Crystal, Space group, Theory, Remark, Result
PbLu2Br2 (lead lutetium bromide), R-3m, r2SCAN+rVV10 shifted to the HSE06 gap, -, computed energy difference ΔE (absorption onset minus band gap) 0.78 eV; photon energy at which the direct absorption coefficient reaches 10 μm⁻¹ 1.10 eV; maximum theoretical PV efficiency for a 0.5-micrometer-thick absorber (direct absorption only) 2.6 %
Tl2Ca4O6(CO3), Imm2, r2SCAN shifted to the HSE06 gap, -, computed energy difference ΔE (absorption onset minus band gap) 1.30 eV; photon energy at which the direct absorption coefficient reaches 10 μm⁻¹ 4.13 eV; absorption coefficient at 589 nm from direct transitions 0.00 per μm; maximum theoretical PV efficiency for a 0.5-micrometer-thick absorber (direct absorption only) 0.1 %
alpha-AgSO4, C2/c, r2SCAN shifted to the HSE06 gap, -, computed energy difference ΔE (absorption onset minus band gap) 0.07 eV; photon energy at which the direct absorption coefficient reaches 10 μm⁻¹ 2.02 eV; maximum theoretical PV efficiency for a 0.5-micrometer-thick absorber (direct absorption only) 22.5 %
RaLa2MnS5 (radium lanthanum manganese sulfide), I4/mcm, r2SCAN+rVV10 shifted to the HSE06 gap, -, computed energy difference ΔE (absorption onset minus band gap) 0.27 eV; photon energy at which the direct absorption coefficient reaches 10 μm⁻¹ 3.21 eV; absorption coefficient at 589 nm from direct transitions 0.00 per μm; maximum theoretical PV efficiency for a 0.5-micrometer-thick absorber (direct absorption only) 11.3 %
RbLiAg2Br4 (rubidium lithium silver bromide), I222, r2SCAN+rVV10 shifted to the HSE06 gap, -, computed energy difference ΔE (absorption onset minus band gap) 1.25 eV; photon energy at which the direct absorption coefficient reaches 10 μm⁻¹ 4.34 eV; absorption coefficient at 589 nm from direct transitions 0.00 per μm; maximum theoretical PV efficiency for a 0.5-micrometer-thick absorber (direct absorption only) 0.3 %
Y2CrVO8 (yttrium chromium vanadium oxide), F222, r2SCAN+U shifted to the HSE06 gap, -, computed energy difference ΔE (absorption onset minus band gap) 0.34 eV; photon energy at which the direct absorption coefficient reaches 10 μm⁻¹ 4.63 eV; absorption coefficient at 589 nm from direct transitions 0.00 per μm; maximum theoretical PV efficiency for a 0.5-micrometer-thick absorber (direct absorption only) 5.5 %
Cs4AmO5 (cesium americium oxide), I4, r2SCAN shifted to the HSE06 gap, -, computed energy difference ΔE (absorption onset minus band gap) 0.02 eV; photon energy at which the direct absorption coefficient reaches 10 μm⁻¹ 3.91 eV; absorption coefficient at 589 nm from direct transitions 0.00 per μm; maximum theoretical PV efficiency for a 0.5-micrometer-thick absorber (direct absorption only) 8.0 %
Fe6O7F5, Pm, r2SCAN+U shifted to the HSE06 gap, -, computed energy difference ΔE (absorption onset minus band gap) 0.30 eV; photon energy at which the direct absorption coefficient reaches 10 μm⁻¹ 2.11 eV; maximum theoretical PV efficiency for a 0.5-micrometer-thick absorber (direct absorption only) 17.2 %
CoZr2S4 (cobalt zirconium sulfide), Cm, r2SCAN shifted to the HSE06 gap, -, computed energy difference ΔE (absorption onset minus band gap) 0.81 eV; photon energy at which the direct absorption coefficient reaches 10 μm⁻¹ 1.16 eV; absorption coefficient at 589 nm from direct transitions 34 per μm; maximum theoretical PV efficiency for a 0.5-micrometer-thick absorber (direct absorption only) 1.6 %
Li2AgThCl8, P-1, r2SCAN+rVV10 shifted to the HSE06 gap, -, computed energy difference ΔE (absorption onset minus band gap) 0.05 eV; photon energy at which the direct absorption coefficient reaches 10 μm⁻¹ 1.60 eV; absorption coefficient at 589 nm from direct transitions 7.8 per μm; maximum theoretical PV efficiency for a 0.5-micrometer-thick absorber (direct absorption only) 23.3 %
Ag2Hg2US6 (silver mercury uranium sulfide), C2/m, r2SCAN+rVV10 shifted to the HSE06 gap, -, computed energy difference ΔE (absorption onset minus band gap) 0.04 eV; photon energy at which the direct absorption coefficient reaches 10 μm⁻¹ 1.66 eV; absorption coefficient at 589 nm from direct transitions 26 per μm; maximum theoretical PV efficiency for a 0.5-micrometer-thick absorber (direct absorption only) 29.4 %
CaZnAsF, P4/nmm, r2SCAN shifted to the HSE06 gap, -, computed energy difference ΔE (absorption onset minus band gap) 0.86 eV; photon energy at which the direct absorption coefficient reaches 10 μm⁻¹ 3.27 eV; absorption coefficient at 589 nm from direct transitions 0.044 per μm; maximum theoretical PV efficiency for a 0.5-micrometer-thick absorber (direct absorption only) 5.4 %
EuAg2SiSe4, I222, r2SCAN+rVV10 shifted to the HSE06 gap, -, computed energy difference ΔE (absorption onset minus band gap) 0.67 eV; photon energy at which the direct absorption coefficient reaches 10 μm⁻¹ 2.82 eV; absorption coefficient at 589 nm from direct transitions 0.99 per μm; maximum theoretical PV efficiency for a 0.5-micrometer-thick absorber (direct absorption only) 16.1 %
Tl3Sm2BiSe6 (thallium samarium bismuth selenide), C2/m, r2SCAN+rVV10 shifted to the HSE06 gap, 4f levels left out, computed energy difference ΔE (absorption onset minus band gap) 1.01 eV; photon energy at which the direct absorption coefficient reaches 10 μm⁻¹ 2.58 eV; absorption coefficient at 589 nm from direct transitions 0.15 per μm; maximum theoretical PV efficiency for a 0.5-micrometer-thick absorber (direct absorption only) 8.7 %
BaEuAg2Te2F2, P4mm, r2SCAN shifted to the HSE06 gap, -, computed energy difference ΔE (absorption onset minus band gap) 0.57 eV; photon energy at which the direct absorption coefficient reaches 10 μm⁻¹ 2.92 eV; absorption coefficient at 589 nm from direct transitions 0.00 per μm; maximum theoretical PV efficiency for a 0.5-micrometer-thick absorber (direct absorption only) 10.8 %
Rb3CeSc2S6 (rubidium cerium scandium sulfide), C2/m, r2SCAN+rVV10 shifted to the HSE06 gap, -, computed energy difference ΔE (absorption onset minus band gap) 0.07 eV; photon energy at which the direct absorption coefficient reaches 10 μm⁻¹ 5.24 eV; absorption coefficient at 589 nm from direct transitions 0.00 per μm; maximum theoretical PV efficiency for a 0.5-micrometer-thick absorber (direct absorption only) 6.5 %